Crystal  Space group  Method  Volume of the unit cell [Å³]  Number of atoms in the cell
scheelite-type NaBiW₂O₈  #82  r²SCAN  317.5  24